Simulation summary

[r2SCAN+SOC] orthorhombic AgScSnS₄ (Imma) (remark: The undoped crystal's own electrons and holes change the coefficient by 10 μV/K or more up to 10¹⁹ per cm³ at 600 K and up to 10²⁰ at 900 K, and the second set's often at heavier doping and lower temperature too. Those values, of which some even have their sign reversed, hang on the gap, and on giving electrons and holes the same relaxation time. r2SCAN usually makes a gap too narrow. HSE06 gives these bands a gap of 0.92 eV): intrinsic electrical conductivity in the c direction divided by the relaxation time at 300 K = 0.0014 ×10¹⁸ per Ω m s, intrinsic electrical conductivity in the c direction divided by the relaxation time at 600 K = 0.14 ×10¹⁸ per Ω m s, intrinsic electrical conductivity in the c direction divided by the relaxation time at 900 K = 0.79 ×10¹⁸ per Ω m s